{"formula": "cubic HfZrFeCo", "sg": "No. 216", "xc": "DFT (r2SCAN)", "absolute local spin moment on Hf including SOC [Bohr magnetons]": 0.31, "absolute local spin moment on Zr including SOC [Bohr magnetons]": 0.34, "absolute local spin moment on Fe including SOC [Bohr magnetons]": 1.35, "absolute local spin moment on Co including SOC [Bohr magnetons]": 1.32, "total spin magnetization with SOC [μB per formula unit]": 1.25}
{"formula": "hexagonal ThIr3B2", "sg": "No. 191", "xc": "DFT (r2SCAN)", "absolute local spin moment on Th including SOC [Bohr magnetons]": 0.14}
{"formula": "tetragonal LiTi2CoIr2Al2", "sg": "No. 115", "xc": "DFT (r2SCAN)", "absolute local spin moment on Co including SOC [Bohr magnetons]": 1.44}
{"formula": "hexagonal uranium diboride", "sg": "No. 191", "xc": "DFT (r2SCAN)", "absolute local spin moment on U including SOC [Bohr magnetons]": 0.87, "total spin magnetization with SOC [μB per formula unit]": 1.04}